Q: What does vdW-DF2 give for C₇H₃F₂As (No. 11)?
A: The hole effective mass (harmonic mean over directions) is 2.709 mₑ.

Task: estimate the HSE06 hybrid DFT result for MnFe₂Si (No. 225).
Answer: calculated band gap Eg 0.00 eV

Q: What does DFT-LDA give for Ga₃AlNAs₃ (No. 38)?
A: The DOS near EF (about ±0.2 eV) is 0.119 states/eV per atom.

Q: What does r²SCAN+U give for Rb2Ni2(SO4)3 (P213) (remark: the magnetic order is undecided)?
A: The net magnetization is 0.00 μB/atom.